Calculated properties

Formula	Symmetry	Method	Maximum thickness-shear electromechanical coupling coefficient k² [%]
Ba₉La₂O₃₆Ti₁₂	Cm	r2SCAN	83.6